Computed values

## InGa2N2As in I-4m2
MACE-MPA-0 (machine-learned potential) results
unit cell volume (Z = 2): 199.2 Å³
volume per atom: 16.60 Å³

## Co3RuSi4 in R3
r²SCAN results
cell volume V (hexagonal axes): 271.7 Å³
number of formula units Z: 3

## Ga2In2PAs3 in Cm, monoclinic
PBEsol results
unit cell volume (16 atoms): 395.8 Å³
volume per atom: 24.74 Å³

## IrRhNi4Al6 in I4mm
HSE06 results
volume of the unit cell (Z = 2): 296.3 Å³

## W15Sc16N48Te in R3, rhombohedral
r2SCANh results
cell volume V (hexagonal axes): 2762 Å³
number of atoms in the cell: 240

## BaInSn in P63/mmc
r²SCAN results
unit cell volume (12 atoms): 419.8 Å³
volume per atom: 34.98 Å³

## Ag8In3Bi in R3m
r2SCAN+SOC results
unit cell volume (hexagonal axes, Z = 3): 736.6 Å³

## K3NbS4 in I-43m
r2SCAN+rVV10 results
volume of the unit cell: 451.2 Å³
number of formula units Z: 2

## Cr4V3 in R-3, rhombohedral
MACE-MPA-0 (machine-learned potential) results
cell volume (hexagonal axes, Z = 6): 519.9 Å³

## Rh6CoFe7 in R-3, rhombohedral
r²SCAN results
cell volume (hexagonal axes, Z = 3): 551.0 Å³

## Eu2MgO3 in Immm
PBEsol results
volume of the unit cell (12 atoms): 163.1 Å³

## Sn3Au4CaSr2 in P-4m2, tetragonal
r²SCAN results
unit cell volume: 260.2 Å³
number of formula units Z: 1

## α-WB in I41/amd, tetragonal
r2SCAN, at 300 K with vibrations results
volume of the unit cell: 166.7 Å³
number of formula units Z: 8

## CuAu-ordered Ga2PAs in P-4m2, tetragonal
GFN1-xTB (tight binding) results
unit cell volume (4 atoms): 92.70 Å³

## SbVP2Br2 in P-6m2
PBE+D3(BJ) results
unit cell volume (6 atoms): 138.2 Å³

## Ge3SiO8 in C2/m
r²SCAN results
cell volume: 214.6 Å³
number of formula units Z: 2

## In2GaAlSb3As in P1
rev-vdW-DF2 results
cell volume: 251.0 Å³
number of atoms in the cell: 8
volume per atom: 31.37 Å³

## Ni2Mo3W3 in P4mm, tetragonal
MACE-MPA-0 (machine-learned potential) results
cell volume V: 116.4 Å³
number of formula units Z: 1

## BeNiSi in Pnma, orthorhombic
PBEsol results
unit cell volume: 122.3 Å³
number of formula units Z: 4

## AgI4 in C2/m
r2SCAN+D3(BJ) results
volume of the conventional unit cell: 830.2 Å³
number of formula units Z: 4

## BeZnGa4SnGeP8 in P-42m
r²SCAN results
unit cell volume (16 atoms): 321.0 Å³
volume per atom: 20.06 Å³

## SrCu2Se2 in I4/mmm
PET-MAD-S 1.6 (machine-learned potential) results
unit cell volume (Z = 2): 201.4 Å³

## TaRuPb2O6 in Pmm2, orthorhombic
PBEsol results
volume of the conventional unit cell: 127.8 Å³
number of atoms in the cell: 10

## ScHfCu in I4mm
PET-MAD-S 1.6 (machine-learned potential) results
unit cell volume (Z = 2): 113.2 Å³